Calculated properties

formula	symmetry	functional	density [g/cm³]	energy above competing phases [meV/atom]	cohesive energy [eV/atom]	states at Fermi level [per eV per atom]
AcRhH3	Pm-3m	r²SCAN	9.43	79	3.77	0.25